First-principles data

Calculations on Nb3TiC2Sn2 [P3m1] with r2SCAN yield a volume of the unit cell (8 atoms) of 125.4 Å³.

Calculations on Rb2LuGaBrCl5 [P1] with PET-OMAD-S (machine-learned potential) (remark: doubtful) yield a volume of the unit cell of 305.1 Å³ and a number of formula units Z of 1.